First-principles data

Formula, Space group, Case, Theory, Remark, Result
wolframite-type scandium orthoniobate, -, negative charge carriers (e⁻), HSE06+SOC, -, Seebeck coefficient at 900 K (doping 1e+18 per cm³) -836 μV/K; Seebeck coefficient at 900 K (doping 1e+19 per cm³) -638 μV/K; Seebeck coefficient at 900 K (doping 1e+20 per cm³) -440 μV/K; Seebeck coefficient at 900 K (doping 1e+21 per cm³) -247 μV/K
α-lithium amidoborane (LiBNH₅), -, negative charge carriers (e⁻), r²SCAN+SOC, -, Seebeck coefficient at 900 K (doping 1e+18 per cm³) -572 μV/K; Seebeck coefficient at 900 K (doping 1e+19 per cm³) -375 μV/K; Seebeck coefficient at 900 K (doping 1e+20 per cm³) -187 μV/K
SrLaCuTe2S, Cmcm, electrons, HSE06+SOC, -, Seebeck coefficient at 900 K (doping 1e+18 per cm³) -547 μV/K; Seebeck coefficient at 900 K (doping 1e+19 per cm³) -356 μV/K; Seebeck coefficient at 900 K (doping 1e+20 per cm³) -172 μV/K
orthorhombic In₂P₄Sr₃, "Pnnm, #58", negative charge carriers (e⁻), HSE06+SOC, -, Seebeck coefficient at 900 K (doping 1e+18 per cm³) -548 μV/K; Seebeck coefficient at 900 K (doping 1e+19 per cm³) -357 μV/K; Seebeck coefficient at 900 K (doping 1e+20 per cm³) -196 μV/K
trigonal Bi₂S₆Sr₅Te₂, "P3̄m1, #164", negative charge carriers (e⁻), HSE06+SOC, -, Seebeck coefficient at 900 K (doping 1e+18 per cm³) -336 μV/K; Seebeck coefficient at 900 K (doping 1e+19 per cm³) -220 μV/K; Seebeck coefficient at 900 K (doping 1e+20 per cm³) -91 μV/K
monoclinic Ca₂O₆RhTa, "P2₁/c, #14", p-type transport, r²SCAN+SOC, "The undoped crystal's own electrons and holes change the coefficient by 10 μV/K or more up to 10¹⁸ per cm³ at 900 K, and the second set's often at heavier doping and lower temperature too. Those values hang on the gap, and on giving electrons and holes the same relaxation time. r2SCAN usually makes a gap too narrow. HSE06 gives these bands a gap of 2.93 eV; The holes are so heavy that they may hop rather than move in bands, which the calculation assumes", Seebeck coefficient at 900 K (doping 1e+18 per cm³) 807 μV/K; Seebeck coefficient at 900 K (doping 1e+19 per cm³) 672 μV/K; Seebeck coefficient at 900 K (doping 1e+20 per cm³) 474 μV/K; Seebeck coefficient at 900 K (doping 1e+21 per cm³) 277 μV/K
RbH2PO4·H2O, P21/c, electrons, r²SCAN+SOC, -, Seebeck coefficient at 900 K (doping 1e+18 per cm³) -549 μV/K; Seebeck coefficient at 900 K (doping 1e+19 per cm³) -352 μV/K; Seebeck coefficient at 900 K (doping 1e+20 per cm³) -168 μV/K
orthorhombic As₂Cs₂Pd, "Cmcm, #63", p-type transport, r²SCAN+SOC, "The undoped crystal's own electrons and holes change the coefficient by 10 μV/K or more up to 10¹⁹ per cm³ at 900 K, and the second set's often at heavier doping and lower temperature too. Those values hang on the gap, and on giving electrons and holes the same relaxation time. r2SCAN usually makes a gap too narrow. HSE06 gives these bands a gap of 1.40 eV", Seebeck coefficient at 900 K (doping 1e+18 per cm³) 63 μV/K; Seebeck coefficient at 900 K (doping 1e+19 per cm³) 529 μV/K; Seebeck coefficient at 900 K (doping 1e+20 per cm³) 366 μV/K; Seebeck coefficient at 900 K (doping 1e+21 per cm³) 168 μV/K